Simulation summary

bismuth cadmium selenide Bi4CdSe7 (space group #12) | r2SCAN+rVV10 | bulk modulus: 41 GPa
ordered Hg0.5Cd0.5Te0.5S0.5 (space group #160) | r2SCAN+rVV10 | bulk modulus: 50 GPa
Gd2Ru3Pt intermetallic (space group #166) | PBEsol | bulk modulus: 182 GPa
hafnium ruthenium silicide HfRuSi (space group #46) | r2SCAN | bulk modulus: 215 GPa